DFT results

Sc6Pt13In4 [Im-3m] by DFT (r2SCAN) -> formation energy -0.94 eV/atom
SrBeHf2N4 [Cmcm] by DFT (r2SCAN) -> formation energy -1.74 eV/atom
Ca2PdZn3Ga4 [P-4m2] by DFT (r2SCAN) -> formation energy -0.47 eV/atom
Mn6Fe2Co [P2_1/m] by DFT (r2SCAN) -> formation energy 0.06 eV/atom